First-principles data

Hg₂Sr₃Ba₃Si in P6̄2m
functional: r²SCAN
unit cell volume: 357.4 Å³
number of atoms in the cell: 9

Ni3Sn in P63/mmc
functional: PBEsol
unit cell volume (8 atoms): 99.28 Å³

Ti₄C₃ in R3̄m
functional: PBEsol
unit cell volume (hexagonal axes): 259.3 Å³
number of formula units Z: 3

tantalum nitride in P6₃/mmc
functional: PBEsol
unit cell volume: 41.76 Å³
number of formula units Z: 2

Rh₂TiHfBa₂Sb₄ in C222
functional: HSE06
unit cell volume: 529.4 Å³
number of formula units Z: 2
volume per atom: 26.47 Å³

Ni₅Nb₂Si₃P₃S₂ in P3m1
functional: r²SCAN
unit cell volume (15 atoms): 216.4 Å³

PbBaK₂ in Pmmn
functional: r²SCAN
unit cell volume: 365.8 Å³
number of formula units Z: 2
volume per atom: 45.73 Å³

PtCs₂Te₂ in C2/m
functional: r²SCAN
unit cell volume (Z = 2): 388.2 Å³

Pt₄Mo in I4/m
functional: PBEsol
unit cell volume: 149.4 Å³
number of atoms in the cell: 10

SnInS₃ in P3̄1m
functional: r2SCAN+rVV10
unit cell volume (Z = 2): 245.6 Å³

AlGa₂NSb₂ in Imm2
functional: mBEEF
unit cell volume: 253.6 Å³
number of formula units Z: 2

Ir₈Sc₇K₁₅O₃₀ in Cm
functional: HSE06
unit cell volume (Z = 2): 1602 Å³
volume per atom: 13.35 Å³

AgCuCdSnSe4 in I-4
functional: HSE06+D3
unit cell volume (16 atoms): 403.5 Å³

Ni3Cd in I4/mmm
functional: r²SCAN
unit cell volume: 101.0 Å³
number of atoms in the cell: 8

Sr₂OSe in P4/nmm
functional: r2SCAN+rVV10
unit cell volume: 195.5 Å³
number of formula units Z: 2

AuAgRb₂H₆ in I4/mmm
functional: PBEsol
unit cell volume (20 atoms): 301.9 Å³

Gd₅P₇ in C2/m
functional: r²SCAN
unit cell volume: 534.0 Å³
number of atoms in the cell: 24
volume per atom: 22.25 Å³

LaOI in P4/nmm
functional: PET-OMat-S+D3(BJ) (machine-learned potential)
unit cell volume (6 atoms): 153.9 Å³

SnZnLi₃Pt₃ in Pmm2
functional: PET-OMat-S (machine-learned potential)
unit cell volume (Z = 1): 122.6 Å³

Bi₆GeTe₁₀ in R3̄m
functional: r2SCAN+rVV10
unit cell volume (hexagonal axes): 1731 Å³
number of atoms in the cell: 51

Al₃CoRu₂ in P4/mmm
functional: SevenNet-l3i5 (machine-learned potential)
unit cell volume (Z = 1): 77.29 Å³

potassium hexachlororuthenate(IV) in P3̄m1
functional: SevenNet-l3i5 (machine-learned potential)
remark: doubtful: it relaxed to a cell whose proportions differ from the given one's by over 8%
unit cell volume (9 atoms): 268.2 Å³

Pd₆Sc₃Lu₂Y in Immm
functional: HSE06
unit cell volume: 466.0 Å³
number of formula units Z: 2

MnLi₃K₂O₄ in I4₁/acd
functional: r2SCANh
unit cell volume (80 atoms): 1066 Å³